Calculated properties

- lithium barium neodymium sulfide (LiBaNdS₃) (Pnma): r2SCAN+rVV10 (remark: 4f levels left out) E_hull 0.0 meV per atom, theoretical density 4.29 g/cm^3